{"compound": "LaP2Sc", "space_group": "R-3m, #166", "method": "OFR2", "unit-cell volume (hexagonal axes, Z = 3) [Å³]": 270.4, "volume per atom [Å³]": 22.54}
{"compound": "CsKCd2Sb2", "space_group": "C2/m", "method": "PBEsol", "unit-cell volume [Å³]": 436.2, "number of formula units Z": 2}
{"compound": "Al2NiSrZn", "space_group": "I4mm, #107", "method": "HSEsol", "unit-cell volume (10 atoms) [Å³]": 189.9}
{"compound": "AsGa3InP3", "space_group": "P3m1, #156", "method": "PBE", "unit-cell volume [Å³]": 183.5, "number of formula units Z": 1}
{"compound": "Au3In3Ti2", "space_group": "Amm2, #38", "method": "PBEsol", "unit-cell volume (16 atoms) [Å³]": 292.6, "volume per atom [Å³]": 18.29}
{"compound": "AlCu14Mn", "space_group": "P4/mmm, #123", "method": "HSE06", "unit-cell volume [Å³]": 198.4, "number of formula units Z": 1, "volume per atom [Å³]": 12.40}
{"compound": "Nb4ZrC4", "space_group": "I4/m", "method": "N12", "unit-cell volume [Å³]": 221.6, "number of formula units Z": 2}
{"compound": "HfNb2O7", "space_group": "Pa-3, #205", "method": "PBEsol", "unit-cell volume (Z = 4) [Å³]": 778.6}
{"compound": "Cd2PbS2Se", "space_group": "P3m1, #156", "method": "PBEsol", "unit-cell volume [Å³]": 170.2, "number of atoms in the cell": 6}
{"compound": "spinel cobalt ferrite", "space_group": "Fd-3m, #227", "method": "MACE-MPA-0 (machine-learned potential)", "unit-cell volume [Å³]": 635.7, "number of formula units Z": 8}
{"compound": "Mn4NiAl5", "space_group": "P4/mmm", "method": "PBEsol", "unit-cell volume [Å³]": 125.0, "number of formula units Z": 1}
{"compound": "ZrCu3", "space_group": "P63/mmc", "method": "PBEsol", "unit-cell volume [Å³]": 113.4, "number of formula units Z": 2}
{"compound": "Bi2CuLu", "space_group": "P4/nmm, #129", "method": "SevenNet-0 (machine-learned potential)", "unit-cell volume [Å³]": 192.3, "number of atoms in the cell": 8, "volume per atom [Å³]": 24.03}
{"compound": "Nb2ScSi2", "space_group": "P4/mbm, #127", "method": "r²SCAN", "unit-cell volume (Z = 2) [Å³]": 164.4}
{"compound": "AgSn", "space_group": "Pmmn, #59", "method": "PBE", "unit-cell volume (4 atoms) [Å³]": 90.11, "volume per atom [Å³]": 22.53}
{"compound": "ordered Sr0.8Ca0.2S", "space_group": "I4/mmm, #139", "method": "SOGGA11", "unit-cell volume (20 atoms) [Å³]": 551.7}
{"compound": "BBrH5P", "space_group": "Cmc21, #36", "method": "r2SCAN+D3(BJ)", "unit-cell volume (Z = 4) [Å³]": 442.3}
{"compound": "ordered Cs0.5K0.5HF2", "space_group": "I422, #97", "method": "RPBE", "unit-cell volume [Å³]": 294.4, "number of atoms in the cell": 16, "volume per atom [Å³]": 18.40}
{"compound": "ordered Rb0.5Na0.5LiSe", "space_group": "P4mm, #99", "method": "LDA", "unit-cell volume [Å³]": 137.3, "number of atoms in the cell": 6}
{"compound": "Pd3PtSi4Zn2", "space_group": "C2, #5", "method": "PET-OMat-S (machine-learned potential)", "unit-cell volume [Å³]": 327.3, "number of formula units Z": 2, "volume per atom [Å³]": 16.36}
{"compound": "Cl6CoCuTl2", "space_group": "I4/m, #87", "method": "r2SCAN+U+rVV10", "unit-cell volume [Å³]": 460.8, "number of atoms in the cell": 20}
{"compound": "As2GaSi5SrZn", "space_group": "P-3m1, #164", "method": "r²SCAN", "unit-cell volume (Z = 2) [Å³]": 433.2}
{"compound": "Ge2SSnTe2", "space_group": "Imm2, #44", "method": "PET-MAD-S 1.6 (machine-learned potential)", "unit-cell volume (12 atoms) [Å³]": 327.9}
{"compound": "Ag8Pd", "space_group": "I4/mmm, #139", "method": "GFN1-xTB (tight binding)", "unit-cell volume (18 atoms) [Å³]": 334.0}